[PBE+D3] ErSi (space group Cmcm): unit cell volume (8 atoms) = 162.6 Å³
[PET-OMat-S (machine-learned potential)] TiTaC2 (space group R-3m): unit cell volume (hexagonal axes, Z = 6) = 257.9 Å³, volume per atom = 10.74 Å³
[PBE+D3(BJ)] In2S3 (space group R-3m): unit-cell volume (hexagonal axes) = 329.3 Å³, number of atoms in the cell = 15
[r2SCAN] BaCaPd4Sb4 (space group I4/mmm): conventional cell volume = 489.6 Å³, number of formula units Z = 2
[r2SCAN] BeSiP2 (space group I-42d): conventional cell volume = 267.1 Å³, number of atoms in the cell = 16, volume per atom = 16.69 Å³
[r2SCAN] CaO (space group P63/mmc): cell volume V = 275.8 Å³, number of atoms in the cell = 20
[PBEsol] pyrophanite (MnTiO3) (space group R-3): volume of the unit cell (hexagonal axes) = 317.1 Å³, number of atoms in the cell = 30
[PBEsol] BaSrZn2Sn2 (space group P-3m1): unit-cell volume = 172.3 Å³, number of atoms in the cell = 6
[PBEsol] ZnCoP2O7 (space group P1) (remark: doubtful): volume of the unit cell (11 atoms) = 122.5 Å³
[r2SCAN] FeCoBeAl (space group P4mm): volume of the conventional unit cell (4 atoms) = 42.36 Å³
[r2SCAN] Sc2Ru5ZnB2 (space group P4/mbm): unit-cell volume = 260.8 Å³, number of atoms in the cell = 20
[r2SCAN] WCuRu3 (space group Cm): cell volume = 137.4 Å³, number of atoms in the cell = 10
[PBEsol] ZrNbMo2Si4 (space group Pmmm): unit cell volume = 122.1 Å³, number of atoms in the cell = 8
[PET-OMat-S (machine-learned potential)] MgNiZn10 (space group Imm2): cell volume = 351.0 Å³, number of formula units Z = 2
[LDA] 1T-HfSe2: volume of the unit cell (3 atoms) = 69.70 Å³
[r2SCAN] hessite (Ag2Te): cell volume V (Z = 4) = 276.5 Å³
[PBE] Heusler Ru2HfSn: cell volume V = 268.0 Å³, number of atoms in the cell = 16, volume per atom = 16.75 Å³
[r²SCAN+rVV10] Pb2AuBr3F2 (space group Cmcm): unit cell volume = 766.4 Å³, number of atoms in the cell = 32
[r²SCAN+SOC] WGe2 (space group I4/mmm): unit cell volume = 90.36 Å³, number of atoms in the cell = 6, volume per atom = 15.06 Å³
[Tersoff (force field)] Ge7Si (space group C2/m): unit cell volume = 712.9 Å³, number of formula units Z = 4
[r²SCAN+rVV10] Cu7Te6 (space group P-3m1): unit cell volume (Z = 1) = 286.0 Å³, volume per atom = 22.00 Å³
[r2SCAN] half-Heusler HoPdSb: cell volume V = 279.7 Å³, number of atoms in the cell = 12
[r2SCAN] SrPt2Ge2 (space group P21/c): volume of the unit cell (20 atoms) = 394.8 Å³
[PBEsol] BAlAsSb (space group Pm): volume of the conventional unit cell (8 atoms) = 164.3 Å³, volume per atom = 20.54 Å³
[HSE06] Hg2SnGeAs4 (space group I-4): cell volume = 430.2 Å³, number of formula units Z = 2
[r2SCAN] B2AsSb (space group R3m): unit cell volume (hexagonal axes) = 191.4 Å³, number of atoms in the cell = 12
[PBE] Pb2SiGe3 (space group P3m1): unit-cell volume = 180.1 Å³, number of formula units Z = 1
[SevenNet-l3i5 (machine-learned potential)] Cs2NbBr4I2 (space group I4/mmm): cell volume V (Z = 2) = 736.6 Å³
[r2SCAN] MnTcO3 (space group R-3): conventional cell volume (hexagonal axes) = 333.9 Å³, number of atoms in the cell = 30
[PBEsol] HfV2N (space group P4/nmm): unit cell volume (Z = 2) = 100.1 Å³
[HISS+SOC] LaRhGe (space group P-6m2): unit cell volume = 66.19 Å³, number of atoms in the cell = 3
[PBEsol] CsKTe (space group F-43m): volume of the unit cell = 615.1 Å³, number of atoms in the cell = 12, volume per atom = 51.26 Å³